r²SCAN gives FeRh5 in P-3m1 a largest atomic moment of 3.17 μB, a magnetisation of 0.50 T, a size of the spin polarisation at Fermi level of 8 % and a lead of parallel spins over the best other order of 4.7 meV per magnetic atom.

r²SCAN gives Na2CrF4 in P21/c (remark: the magnetic order is undecided) a largest atomic moment of 3.06 μB, a magnetisation of 0.53 T and a lead of parallel spins over the best other order of 0.0 meV per magnetic atom.